Calculated properties

At the DFT (r2SCAN) level, orthorhombic Gd5Si4 [Pnma, #62] shows an average partial charge on gadolinium by Bader partitioning of 1.34 e and an average partial charge on silicon by Bader partitioning of -1.68 e.
At the PBEsol+DMFT at 600 K with a fixed double counting level, TiMo6Co [R-3m] (double counting: fixed, kelvin: 600) shows a DMFT magnetic-ion character of the band-edge states (lesser of the two edge values, 0 if there is no gap or a broad band defines it) of 0.00 %.
According to DFT (r2SCAN), tetragonal MgAg2Au [I-4m2, #119] has a mean atomic volume of 17.4 Å^3/atom.
According to r2SCAN+rVV10, a film of ZrCl2(0001) [R3m] on SiO2(101) [P41212] has a W_sep of 0.31 J m⁻², a shortest film–substrate distance of 2.72 angstrom and an interfacial dipole energy of -2.92 eV.
According to DFT (r2SCAN), triclinic AsP2O7 [P1, #1] has an electron density-of-states effective mass of 6.8 mₑ, an effective density of states at the conduction band edge at room temperature of 4.4e+20 cm⁻³, an energy difference between the first and second conduction bands of 2.00 eV, a hole effective mass of 5.0 mₑ, a hole density-of-states effective mass of 7.3 mₑ and a valence-band effective DOS at room temperature of 4.9e+20 cm⁻³.
At the DFT (r2SCAN) level, a (01-12) slab of rhombohedral Li3In2 [R-3m, #166] (half a plane of Li termination above Li and In) shows a specific surface energy of 0.67 J m⁻².
At the r2SCAN+rVV10 level, Ru2P2Se [Cmc21] shows a heat of formation of -0.46 eV/atom.
According to DFT (r2SCAN), CrVS3 [P21/m] has a stiffness coefficient c11 of 117 GPa, a stiffness coefficient c12 of 38.5 GPa, a stiffness coefficient c13 of 38.6 GPa, a stiffness coefficient c22 of 168 GPa, a stiffness coefficient c23 of 44.5 GPa and a stiffness coefficient c33 of 121 GPa.
According to r2SCAN+U, MgCoGe2O6 [P-1] has a hole effective mass at 9 degrees from the crystallographic a direction of 19 mₑ and a hole effective mass at 20° from the normal to the ac plane of 34 mₑ.
At the DFT (r2SCAN) level, orthorhombic BaTi4N6 [Cmcm, #63] shows a convex hull distance ΔE_hull of 137 meV per atom, an E_coh of 6.00 eV/atom and a ρ_calc of 5.43 g cm⁻³.
According to DFT-LDA, a neutral H vacancy (site 1 of 2) in Rb2H2SeO2Cl4 [Cmc21] (44-atom cell) has a calculated energy separation between the highest filled and lowest empty states of 1.120 eV.
According to r2SCAN+rVV10, I41/a ZrGeO4(001) on Fm-3m SrSe(100) has a W_sep of 0.536 J m⁻², a shortest film–substrate distance of 2.45 angstrom and an interfacial dipole energy of 0.752 eV.
According to SevenNet-0 (machine-learned potential), tetragonal CaRuO4 [I41/a, #88] (remark: not the ground state) has a C44 of 33.59 GPa, a Poisson's ratio ν_H in the Hill approximation of 0.310, a longitudinal wave velocity of the polycrystalline aggregate of 5.405 km s⁻¹, a transverse sound velocity v_t of the polycrystalline aggregate of 2.835 km s⁻¹ and an elastic Debye temperature θ_D of 397.1 K.
According to DFT (r2SCAN), rhombohedral CuZnAl2 [R-3m, #166] has an average partial charge on copper by Bader partitioning of -1.34 e, an average partial charge on zinc by Bader partitioning of -0.63 e and an average partial charge on aluminum by Bader partitioning of 0.99 e.
According to DD-RSH-CAM, Sc on Li's site in Cs2LiScCl6 [R-3m] (remark: further charges may be stable) has a trap level E_t − E_v (+/2+) of 4.78 eV, a trap depth E_c − E_t (+/2+) of 3.00 eV, a trap level E_t − E_v (0/+) of 6.46 eV and a donor ionization energy (0/+) of 1.32 eV.
At the hybrid DFT (HSE06) level, cubic cesium tetrathioarsenate (Cs3AsS4) [I-43m, #217] shows a calculated minimum direct band gap of 3.49 eV.
At the hybrid DFT (HSE06) level, triclinic Y4Ni3FeO12 [P-1, #2] shows a calculated band gap of 0.00 eV.
According to hybrid DFT (HSE06), tetragonal ordered Sr0.5Ca0.5TiO3 [P4/mmm, #123] (periodic 1/1 multilayer) has a calculated band gap of 3.36 eV.
According to DFT (r2SCAN), a (001) slab of chalcopyrite In0.5Ga0.5P (half a plane of InGa termination above 2 P, from the bulk band edges) has a CBM depth below vacuum of 3.05 eV.
According to DFT (r2SCAN), rhombohedral Co3Zn2Ge2 [R-3m, #166] has a total magnetic moment per atom of 0.00 μB per atom.
At the DFT (r2SCAN) level, elpasolite Cs2KBiF6 shows an average partial charge on cesium by Bader partitioning of 0.92 e, an average partial charge on potassium by Bader partitioning of 0.89 e, an average partial charge on bismuth by Bader partitioning of 2.20 e and an average partial charge on fluorine by Bader partitioning of -0.82 e.
At the r2SCAN+rVV10 with HSE06 band edges level, monolayer ZrSe3 contacted by Sb(0001) (remark: this method failed a lab check: a barrier's change between two contacts, against spectra) shows an n-type barrier height of 0.528 eV and a p-type barrier height of 0.696 eV.
According to DFT (r2SCAN), HfS2 [Fd-3m] has a high-frequency dielectric constant of 7.38, an ionic dielectric constant of 27.0, a refractive index of 2.72, an optical anisotropy Δn of 0.000, a below-bandgap Fresnel reflectance of 0.213 and an electronic polarisability of 11.3 Å³ per formula unit. As measured, HfS2 (CdI2 type, P-3m1) has an electronic permittivity of 6.2 (in the basal plane, 298 K, infrared reflectance). As measured, HfS2 (P-3m1) has a refractive index of 2.49.
According to DFT (r2SCAN), antimony-121 Mössbauer spectra of monoclinic OsSbSe [P21/c, #14] has a δ(Sb) relative to InSb of 0.23 mm/s, a Sb quadrupole interaction eQV_zz of -16.87 mm/s, an electric field gradient (EFG) V_zz at antimony nuclei of 38.5 ×10²¹ V/m² and an asymmetry parameter of the electric field gradient at Sb of 0.17.
At the DFT (r2SCAN) level, a neutral O vacancy in Hf3ZrO8 [P-1] (site 2i at 0.05 0.48 0.62, O-rich) shows a ΔE_f of 6.68 eV.
According to HSE06 + spin-orbit coupling, p-type transport in orthorhombic Sr3As4 [Fdd2, #43] has a thermoelectric power (TEP) at room temperature with doping of 1e+18 per cubic centimetre of 609 μV K⁻¹, a thermoelectric power (TEP) at room temperature with doping of 1e+19 per cubic centimetre of 412 μV K⁻¹, a thermoelectric power (TEP) at room temperature with doping of 1e+20 per cubic centimetre of 220 μV K⁻¹ and a thermoelectric power (TEP) at room temperature with doping of 1e+21 per cubic centimetre of 56 μV K⁻¹.
At the hybrid DFT (HSE06) level, the point defect Ag_Cd in tetragonal AgCd2GaSe4 [I-42m, #121] shows an acceptor ionization energy (-/0) of 0.32 eV and a trap depth E_c − E_t (-/0) of 1.12 eV.
At the DFT (r2SCAN) level, tetragonal Hf3Cu4 [I4/mmm, #139] shows a heat of formation of -0.15 eV/atom.
At the r2SCAN+rVV10 with HSE06 band edges level, the NbSi2(0001) [P6222]/As2S3(010) [P21/c] interface (remark: this method failed a lab check: a barrier's change between two metals on one substrate) shows an n-type barrier height of 1.45 eV and a p-type barrier height of 1.26 eV.
According to r2SCAN + spin-orbit coupling, cubic Th3Co3Sb4 [I-43d, #220] has an orbital moment μ_L of Th for spins parallel to the a axis of -0.014 Bohr magnetons and an orbital moment μ_L of Co for spins parallel to the a axis of 0.090 Bohr magnetons.
According to DFT (r2SCAN), monoclinic LuGdO4 [Cm, #8] (remark: doubtful) has an effective mass of electrons of 1.96 mₑ.
According to r2SCAN+rVV10, a-GeSe (atomic ratio Ge:Se = 32:68) (remark: a learned potential made the glass) has a density d of 4.14 g cm⁻³.